Compound & Space group & Case & Theory & Result \\
\hline
Ni$_{3}$Mn$_{2}$Ti(PO$_{4}$)$_{6}$ & P1 & - & HSE & calculated band gap 1.34 eV \\
Ba$_{2}$Pd$_{6}$SiAs & R-3m & - & r²SCAN & Ba-5d N(E$_{F}$) per eV per Ba atom 0.33; Pd-4d N(E$_{F}$) per eV per Pd atom 0.26; Si-3p N(E$_{F}$) per eV per Si atom 0.86; As-4s N(E$_{F}$) per eV per As atom 0.078; As-4p N(E$_{F}$) per eV per As atom 0.24 \\
olivine-type NaSmGeO$_{4}$ & - & 600 K & r²SCAN & frequency at 50% cumulative lattice thermal conductivity for 100 nm grains 61 cm-1; frequency at 90% cumulative lattice thermal conductivity for 100 nm grains 241 cm-1 \\
BaLaAgS3 & Cmcm & - & r²SCAN+SOC & SOC-induced valence-band spin splitting 0.00 meV; valence-band spin-splitting constant 0.00 eV Å; conduction-electron spin splitting 0.00 meV; conduction-band spin-splitting constant α 0.00 eV Å \\